Calculated properties

Rb2ZnNiF6 (Fm-3m); r2SCAN+U; spacing between the uppermost valence band and the next one of like spin 0.39 eV
LiCeSnBr6 (P-31c); r2SCAN+U; spacing between the uppermost valence band and the next one of like spin 0.00 eV; depth of the opposite-spin valence-band top below the VBM 0.27 eV
TmMoO4 (C2/c); r2SCAN+U; spacing between the uppermost valence band and the next one of like spin 0.01 eV
La2NpPuN6 (P21/c); r2SCAN meta-GGA; spacing between the uppermost valence band and the next one of like spin 0.00 eV
BaYb2Si3O10 (P21/m); r2SCAN meta-GGA; spacing between the uppermost valence band and the next one of like spin 0.01 eV
Li3CeBr6 (C2); r2SCAN+U; spacing between the uppermost valence band and the next one of like spin 1.35 eV; depth of the opposite-spin valence-band top below the VBM 1.34 eV
MnTh2Se5 (C2/c); r2SCAN+rVV10; spacing between the uppermost valence band and the next one of like spin 0.34 eV
CoGa2TiO6 (R3); r2SCAN+U; spacing between the uppermost valence band and the next one of like spin 0.00 eV